Task: estimate the DFT-HSE06 result for an As-for-Si substitution in BeCdSi2P4 [No. 82] (Wyckoff 2d, x = 0, y = 0.5, z = 0.75).
Answer: donor level (+/0) above E_v 1.65 eV, donor level (+/0) below E_c 0.41 eV, acceptor level (0/-) above E_v 1.89 eV and acceptor level (0/-) below E_c 0.17 eV

Q: What does r²SCAN+rVV10 with HSE06 band edges give for a vacancy on the H sublattice in C12H12Br2CdN2O2 [No. 2] (atomic position 2i: 0.39, 0.61, 0.15)?
A: The N_unpaired (q = +1) is 0.00 and the N_unpaired (q = 0) is 1.

Q: What does DFT-r2SCAN give for SrZn2AlSi [No. 44]?
A: The elastic tensor component C44 is 62.6 GPa, the elastic tensor component C55 is 68.0 GPa and the elastic tensor component C66 is 48.8 GPa.

Q: What does r²SCAN+SOC give for Co2C [No. 58]?
A: The Co orbital moment for magnetization along the b axis is 0.025 μ_B.

Task: estimate the MACE-MPA-0 (machine-learned potential) result for KYIn2Cl6 [No. 146].
Answer: frequency of the lowest Γ-point optical mode (negative values denote imaginary frequencies) 32.72 1/cm

Q: What does DFT-r2SCAN give for Ti3WB4(012) [No. 6] (top layer 2 B, then 2 Ti)?
A: The electron work function is 4.32 eV.

Task: estimate the r²SCAN+rVV10 result for Ge2(BF4)F3 [No. 62].
Answer: pressure derivative of the band gap -35.5 meV/GPa, calculated V(dE_g/dV) 0.81 eV, calculated a_V (lowest direct gap) 0.87 eV and B 22.9 GPa

Q: What does GW (G₀W₀@r²SCAN) give for PbS3 [No. 11]?
A: The calculated band gap is 0.83 eV.

Task: estimate the r²SCAN with HSE06 band edges result for a Fe-for-Nb substitution in trigonal LiNbO3 (remark: further charges may be stable).
Answer: 300 K emission peak width (FWHM) for capture of a CBM electron by the 0 charge state 0.71 eV

Task: estimate the DFT-HSE06 result for Li3YSc2S3Te3 [No. 157] ((10-10) in-plane biaxial strain of -1.6%).
Answer: calculated lowest direct band-gap energy E_dir 2.400 eV, elastic strain energy 3.444 meV atom⁻¹ and mean in-plane stress (negative in compression) -1.416 GPa

Task: estimate the DFT-r2SCAN result for MnFePd4Ga2 [No. 123].
Answer: ħω_p (intraband, unscreened) 6.15 eV, smallest principal value of unscreened ħω_p 5.85 eV, lowest plasmon frequency 13.02 eV, −ε′/ε″ (633 nm) 0.34, absorptance averaged over the solar spectrum in the opaque limit 38 % and luminous transmittance T_lum for a 10 nm thin film 39 %

Task: estimate the DFT-PBEsol result for CrFeB4 [No. 191].
Answer: net magnetic moment μ 0.31 μB/atom

Task: estimate the DFT-r2SCAN result for cotunnite-type ThO2.
Answer: B 169 GPa
In the lab, ThO2 (fluorite, Fm-3m) shows a bulk modulus of 193 GPa (single crystal, from stiffness constants).

Q: What does DFT-r2SCAN give for Sc4MgIr2Ga [No. 166] (remark: metallic, and in good metals electrons carry most of the heat)?
A: The ratio of bulk modulus to shear modulus is 2.66, the longitudinal sound velocity is 4.82 km s⁻¹, the speed of sound (transverse waves) is 2.41 km s⁻¹, the average speed of sound is 2.71 km s⁻¹, the Debye temperature is 307 K and the minimal lattice thermal conductivity (k_min) is 0.78 W m-1 K-1.

Q: What does DFT-r2SCAN give for Ba2LaBiO6 [No. 12]?
A: The elastic tensor component C46 is -15.3 GPa.

Q: What does DFT-r2SCAN give for CdSe(000-1) with a TiPt8 overlayer?
A: The areal energy density of the interface is 0.84 J/m^2.

Q: What does DFT-r2SCAN give for ordered Ga0.75Al0.25Sb [No. 215]?
A: The thermal expansion contribution to the band gap temperature coefficient at 300 K is -0.04 meV/K, the implicit (lattice dilation) part of the zero-point bandgap correction is -9 meV and the thermal expansion contribution to the band gap renormalization at 300 K (including zero-point expansion) is -14 meV.

Task: estimate the MACE-MPA-0 (machine-learned potential) result for AlB2-type ZrB2 [No. 191] (+4.5% shear deformation between [11-20] and [1-100]).
Answer: frequency of the lowest Γ-point optical mode (negative values denote imaginary frequencies) 396.4 1/cm

Q: What does DFT-r2SCAN give for Li2SnF6 [No. 136] (at a temperature of 300 K)?
A: The phonon thermal conductivity is 2.6 W m-1 K-1, the phonon thermal conductivity of the isotopically pure crystal is 2.6 W m-1 K-1, the lattice contribution to the thermal conductivity with 100 nm grains is 2.3 W m-1 K-1, the lattice thermal diffusivity α_L is 0.86 mm²/s, the ρc_v is 3.04 MJ/(m³ K) and the anharmonic phonon linewidth as a percentage of phonon frequency (weighted by heat capacity) is 5.8.

Q: What does DFT-r2SCAN give for Sr2MnCu3Ge4 [No. 115]?
A: The K_0 is 75 GPa.

Task: estimate the DFT-PBEsol result for a (100) film of ScRhPtIn (about 11 Å thick).
Answer: calculated band gap 0.00 eV

Task: estimate the DFT-r2SCAN result for HfTi4N6 [Cmcm].
Answer: partial DOS of Hf 5d states at E_F per eV and Hf atom 0.13, partial DOS of Ti 3d states at E_F per eV and Ti atom 0.71 and partial DOS of N 2p states at E_F per eV and N atom 0.10

Task: estimate the DFT-r2SCAN result for PrLuO3 perovskite (at a temperature of 300 K).
Answer: phonon thermal conductivity 2.6 W m-1 K-1, phonon thermal conductivity of the isotopically pure crystal 2.6 W m-1 K-1, lattice contribution to the thermal conductivity with 100 nm grains 1.9 W m-1 K-1, lattice thermal diffusivity α_L 1.1 mm²/s, ρc_v 2.39 MJ/(m³ K) and anharmonic phonon linewidth as a percentage of phonon frequency (weighted by heat capacity) 4.8

Task: estimate the DFT-HSE06 result for Ba2NbS4 [No. 139].
Answer: calculated band gap 0.00 eV